monoclinic C2H7Cl2MnNO2 [C2/c] was studied in r2SCAN+U+rVV10, where its unit cell volume (120 atoms) equals 1332 Å³.
Hf3Co2In3 [P-62m] was studied in DFT (r2SCAN), where its unit cell volume equals 148.5 Å³, its number of formula units Z equals 1 and its volume per atom equals 18.56 Å³.
Within rVV10, monoclinic InSe [C2/m] (remark: doubtful: it relaxed to a cell whose proportions differ from the given one's by over 8%) is found to have a unit cell volume (8 atoms) of 223.6 Å³.
hexagonal TiS [P-6m2] was studied in GFN1-xTB (tight binding), where its unit cell volume equals 31.32 Å³, its number of atoms in the cell equals 2 and its volume per atom equals 15.66 Å³.
Within DFT (r2SCAN), tetragonal Hf5Pd25Te8 [I4/m] is found to have a unit cell volume of 1613 Å³, a number of atoms in the cell of 76 and a volume per atom of 21.23 Å³.
Within DFT (PBEsol), tetragonal Li2Mg2CS [P4mm] is found to have a unit cell volume of 94.24 Å³ and a number of atoms in the cell of 6.
rhombohedral Zr6CSb [R-3] was studied in DFT (r2SCAN), where its unit cell volume (hexagonal axes) equals 503.9 Å³ and its number of formula units Z equals 3.
Within DFT (r2SCAN), monoclinic Pt2MoO7 [P21/c] is found to have a unit cell volume of 441.6 Å³ and a number of formula units Z of 4.